Computed values

Task: estimate the r2SCAN meta-GGA result for NaY3SiS7 [P63].
Answer: net moment per formula unit 0.00 μB

Task: estimate the r²SCAN+U+rVV10 result for Cl₁₈ScTi₈ [P2/m, #10] (remark: the magnetic order is undecided).
Answer: net moment per formula unit 4.00 μB

Task: estimate the DFT (PBE) result for Sc2Ni3Sn2 [P-4m2].
Answer: net moment per formula unit 0.00 μB

Q: What does r2SCAN meta-GGA give for N₃Ti₄ [C2/m, #12]?
A: The net moment per formula unit is 0.00 μB.

Q: What does SCAN give for Co5Pd [P4/mmm]?
A: The net moment per formula unit is 9.43 μB.

Task: estimate the r2SCAN meta-GGA result for GeSe₃ [P4₃, #78].
Answer: net moment per formula unit 0.00 μB

Q: What does r2SCAN meta-GGA give for Ba2Bi2O5 [Pnma]?
A: The net moment per formula unit is 0.00 μB.

Q: What does LDA+U give for CrGeTe₃ [R3̄, #148]?
A: The net moment per formula unit is 3.0 μB.

Q: What does r2SCAN meta-GGA give for CuO₈TlW₂ [P2, #3]?
A: The net moment per formula unit is 0.00 μB.

Task: estimate the HSEsol result for AuCoSr₄ [P4/mmm, #123] (remark: another spin order may be lower).
Answer: net moment per formula unit 1.77 μB

Task: estimate the HSEsol result for GdN₂Y [P6̄m2, #187] (remark: another spin order may be lower).
Answer: net moment per formula unit 7.0 μB

Task: estimate the DFT (PBEsol) result for FeNi₆Pt [Pmm2, #25] (remark: another spin order may be lower).
Answer: net moment per formula unit 6.82 μB

Task: estimate the EV93 result for BNaO₄V [I4̄, #82] (remark: another spin order may be lower).
Answer: net moment per formula unit 1.00 μB

Task: estimate the PBE+U result for MnO₅Sb₂ [Cmc2₁, #36].
Answer: net moment per formula unit 0.00 μB

Task: estimate the MS-PBEl result for Ba₂MoO₆W [Fm3̄m, #225].
Answer: net moment per formula unit 2.00 μB

Task: estimate the r2SCAN meta-GGA result for La₂MoO₆ [C2/m, #12].
Answer: net moment per formula unit 0.00 μB